DFT results

r²SCAN predicts that the S_O–Sn_Si complex in α-quartz silica [P3₂21] has a metastable ε(2+/+) − Ev of -0.14 eV.

r²SCAN gives Li₂GeVO₅ [P4/nmm] a bulk modulus B0 of 104 GPa.

DD-RSH-CAM gives Va_Nb[0] (4-fold site) in Nb₂TiZnO₈ [P2] (24 atoms/cell) a computed energy of the lowest unoccupied state relative to the highest occupied state of 1.075 eV, a net spin magnetic moment per cell of 5 Bohr magnetons and a maximum local spin moment of 1.169 Bohr magnetons.

r²SCAN with HSE06 band edges gives Sr_Ag in AgIrS₂O₈ [C2/m] (remark: further charges may be stable) a number of unpaired spins in charge state +1 of 0.00 and a number of unpaired spins in charge state 0 of 1.

r²SCAN predicts that Pt₂PdY₃ [Cmmm] has an average Bader charge of Y of 1.72 e, an average Bader charge of Pd of -1.45 e and an average Bader charge of Pt of -1.86 e.

r²SCAN+rVV10 predicts that AgYP₂S₆ [P-31c] has a bulk modulus B0 of 28 GPa.

r²SCAN gives Os₃TiK₂O₁₂ [C2] an energy above the ground-state hull of 51 meV/atom, a crystal binding energy relative to isolated atoms of 5.24 eV per atom, a crystal density of 5.68 g/cm3 and a formation enthalpy with spin-orbit coupling of -1.644 eV per atom.

r²SCAN predicts that Zr₂Se [Pnnm] has an ε2 at 3 eV excluding the intraband (Drude) term of 14 and an ε2 at 5 eV excluding the intraband (Drude) term of 8.0.

HSE06 predicts that SnGeO₃ [P2₁/c] has a computed bandgap of 2.86 eV.

r²SCAN gives V4W3Mo4 [C2/m] an average Bader charge of V of 0.69 e, an average Bader charge of W of -0.58 e and an average Bader charge of Mo of -0.26 e.

r²SCAN+rVV10 shifted to the HSE06 gap predicts that C₁₂H₂₀F₂GeN₂O₂ [C2/c] has an E_onset (direct absorption, α = 1/μm) of 6.23 eV, a computed onset–gap separation (E_onset − E_gap) of 0.01 eV, an E_onset (direct absorption, α = 10/μm) of 6.38 eV, an α_dir(589 nm) of 0.00 per μm and an ideal solar cell efficiency η (thickness L = 0.5 μm, direct absorption) of 0.0 %.

HSE06+D3(BJ) gives Sn₂NbS₆ [R-3] a lowest Γ-point phonon frequency excluding acoustic modes (imaginary reported as negative) of -80.26 1/cm.

r²SCAN gives spinel MgSc₂Se₄ [Fd-3m] a lowest Γ-point phonon frequency excluding acoustic modes (imaginary reported as negative) of 70.22 1/cm, a κl,avg (300 K) of 7.684 W/(m·K) and an average lattice thermal conductivity of the isotopically pure crystal at 300 K of 7.838 W/(m·K).

HSE06 predicts that the (11-20) surface plane of ScBi₃S₆ [R-3] (top layer Bi, then S, from the bulk band edges) has a conduction band minimum below the vacuum level of 3.50 eV.

vdW-DF2 gives Ir₃Cr [Pm-3m] an atomic volume of 15.1 A^3/atom.

r²SCAN predicts that AlGaCuNi [F-43m] has a formation enthalpy of -0.32 eV per atom.

r²SCAN+SOC predicts that electrons in AlZn₂AgSe₄ [I-42m] has a S (600 K, doping 1e+18 cm⁻³) of -338 μV K⁻¹, a S (600 K, doping 1e+19 cm⁻³) of -158 μV K⁻¹ and a S (600 K, doping 1e+20 cm⁻³) of -49 μV K⁻¹.

rMS-RPBEl gives AlInHf₂C [P4/mmm] a computed bandgap of 0.00 eV.

r²SCAN predicts that SnAl₂AuBa [I4mm] has a Re εr at 633 nm wavelength of 6.4 and an imaginary part of the dielectric function at 633 nm of 28.

r²SCAN+rVV10 gives Ta₂ZrO₇ [P2₁/c] a crystal density of 7.95 g/cm3, a formation energy with respect to competing phases of 21 meV/atom and a crystal binding energy relative to isolated atoms of 7.57 eV per atom.

r²SCAN+rVV10 gives HfCu₂S₃ [P2₁/m] an energy of exfoliation of 19.2 meV/Å², an exfoliation energy of 63 meV/atom and an ionisation energy of the monolayer of 5.36 eV.

r²SCAN+rVV10 gives C₁₆H₈Fe₃N₂O₈S₂ [P-1] a formation enthalpy of -0.38 eV per atom.

r²SCAN predicts that YGe₂ [Cmmm] has an Y 4d contribution to N(EF) in states per eV per Y atom of 0.31, a Ge 4s contribution to N(EF) in states per eV per Ge atom of 0.053 and a Ge 4p contribution to N(EF) in states per eV per Ge atom of 0.19.

r²SCAN+rVV10 predicts that the (110) surface plane of zinc-blende beryllium sulfide has a surface formation energy of 0.87 J/m^2.